Calculated properties

triclinic BeAl2Te2Se2 (space group No. 1) by WC (remark: doubtful: it includes the strain energy of another functional's geometry) => energy of mixing from BeAl2Te4 and BeAl2Se4 in the I-4 structure 14.96 meV/atom